First-principles data

At the r²SCAN level, diopside (calcium magnesium metasilicate) [C2/c] (evaluated at temperature T = 600 K) shows a κL ∥ a (within one 100 nm grain) of 3.0 W/mK, a phonon thermal conductivity in the b direction inside one 100 nm grain of 2.7 W/mK and a grain-interior phonon thermal conductivity parallel to c at 100 nm grain size of 5.2 W/mK.